DFT results

orthorhombic Ca<sub>4</sub>Zn<sub>4</sub>Si<sub>3</sub>Ge [Imm2, orthorhombic]; r2SCAN; Ge–neighbour distance averaged over the 3 closest atoms 2.451 Å